Simulation summary

Compound & Symmetry & Method & Result \\
\hline
cubic Ag1 W3 & #221 & DFT-r2SCAN & volume of the conventional unit cell (Z = 1) 63.54 Å³ \\
monoclinic Ge4 La6 Pd3 Pt1 & #5 & PET-MAD-S 1.6 (machine-learned potential) & volume of the conventional unit cell (Z = 2) 710.3 Å³ \\
YLuCu2C2 & Fmmm & PET-OMat-S (machine-learned potential) & unit cell volume (48 atoms) 743.4 Å³; volume per atom 15.49 Å³ \\
TlTbIn2Cl6 & R3 & r2SCAN+rVV10 & unit-cell volume (hexagonal axes) 907.5 Å³; number of atoms in the cell 30 \\
orthorhombic Cr3 Ni3 Rh2 & #71 & DFT-r2SCAN & cell volume V 196.8 Å³; number of atoms in the cell 16 \\
monoclinic tin sesquisulfide & #12 & r2SCAN+rVV10 & volume of the unit cell (10 atoms) 231.6 Å³ \\
orthorhombic Sc13 Zr3 & #38 & DFT-r2SCAN & unit cell volume 786.9 Å³; number of atoms in the cell 32; volume per atom 24.59 Å³ \\
tetragonal Br1 Cu1 Mg1 P1 & #123 & PET-OMat-S (machine-learned potential) & unit-cell volume (Z = 1) 74.97 Å³; volume per atom 18.74 Å³ \\
rhombohedral In1 N1 Ti2 & #166 & HSE12s & unit cell volume (hexagonal axes) 168.7 Å³; number of atoms in the cell 12 \\
rhombohedral lanthanum oxyfluoride & - & r2SCAN+rVV10 & cell volume V (hexagonal axes, 18 atoms) 284.0 Å³ \\
monoclinic Co3 Cu1 Pt2 & #12 & SevenNet-0 (machine-learned potential) & cell volume 154.2 Å³; number of atoms in the cell 12 \\
Na2Hg2GeSn & P-6m2 & DFT (LDA) & volume of the unit cell (6 atoms) 129.9 Å³; volume per atom 21.65 Å³ \\
MoIrPt & Pnma & DFT-r2SCAN & unit-cell volume (12 atoms) 178.0 Å³ \\
trigonal Ba2 Cl6 Ra1 & #164 & r2SCAN0 & cell volume 302.7 Å³; number of atoms in the cell 9 \\
monoclinic Cl2 Nb1 S2 & #12 & r2SCAN+D3(BJ) & unit cell volume (Z = 4) 432.4 Å³ \\
trigonal Cs1 F6 K1 Se1 & #149 & PET-MAD-S 1.6+D3(BJ) (machine-learned potential) & volume of the unit cell (9 atoms) 199.3 Å³ \\